DFT results

| Formula | Space group | Theory | Heat capacity at constant pressure at 300 K by PBEsol [J/(mol K)] |
|---|---|---|---|
| δ′-LiAl3 | Pm-3m | PBEsol, quasi-harmonic to first order, at constant pressure | 92.4 |